Simulation summary

Cu2TaTi (P2/m) was studied in SG4, where its unit cell volume (4 atoms) equals 57.90 Å³ and its volume per atom equals 14.47 Å³.

Within PET-OMat-S (machine-learned potential), AlIn4P2Sb3 (Imm2) is found to have a unit cell volume of 616.7 Å³, a number of atoms in the cell of 20 and a volume per atom of 30.83 Å³.

V3LiO6 (R3) was studied in DFT (r2SCAN), where its unit cell volume (hexagonal axes, Z = 3) equals 286.5 Å³.

CdIn6Eu2 (P-3m1) was studied in MACE-MPA-0 (machine-learned potential), where its unit cell volume (Z = 1) equals 248.6 Å³.

Within DFT (PBEsol), SnPbNSb (P3m1) is found to have a unit cell volume (4 atoms) of 96.90 Å³ and a volume per atom of 24.23 Å³.

Within DFT (r2SCAN), TiSnBr6 (Fm-3m) is found to have a unit cell volume (Z = 4) of 1280 Å³ and a volume per atom of 40.01 Å³.

Within LAK, Ni3Ru3Ta2 (Pmmm) is found to have a unit cell volume of 111.2 Å³, a number of atoms in the cell of 8 and a volume per atom of 13.89 Å³.

InCuPdTi (F-43m) was studied in DFT (PBEsol), where its unit cell volume (Z = 4) equals 246.7 Å³ and its volume per atom equals 15.42 Å³.

Within DFT (LDA), Ta2BaK2O7 (I4/mmm) is found to have a unit cell volume of 338.1 Å³ and a number of atoms in the cell of 24.

Within r2SCANh, Ir6Sc17LaO36 (P1) is found to have a unit cell volume of 711.6 Å³ and a number of atoms in the cell of 60.

Within r2SCAN+rVV10, NiSi5P4 (I-4) is found to have a unit cell volume (Z = 2) of 355.2 Å³ and a volume per atom of 17.76 Å³.

Within DFT (r2SCAN), Ga3CuSc2 (Pmm2) is found to have a unit cell volume (6 atoms) of 102.0 Å³ and a volume per atom of 17.00 Å³.